DFT results

Ge₂LaMn₂ in I4/mmm, No. 139 by PBEsol -> a-axis resistivity at 300 K 180 μΩ·cm, ρ_c(300 K) 270 μΩ·cm
L10 PtZn by PBEsol + spin-orbit coupling -> a-axis resistivity at 300 K 4.1 μΩ·cm, ρ_c(300 K) 2.8 μΩ·cm
AsCaFRu in P4/nmm, No. 129 by r2SCAN -> a-axis resistivity at 300 K 20 μΩ·cm, ρ_c(300 K) 9000 μΩ·cm